{"formula": "LaAsS3", "sg": "P2_1/m", "xc": "r2SCAN", "remark": "has imaginary modes; without LO-TO splitting", "top optical phonon [cm-1]": 404}
{"formula": "Pt2GeBi3", "sg": "Pm", "xc": "r²SCAN+rVV10", "remark": "metallic, and in good metals electrons carry most of the heat", "bulk over shear modulus": 2.88, "longitudinal sound speed [km/s]": 3.43, "transverse sound speed [km/s]": 1.67, "mean sound speed [km/s]": 1.87, "Debye temperature [K]": 193, "minimum lattice thermal conductivity [W/(m K)]": 0.45}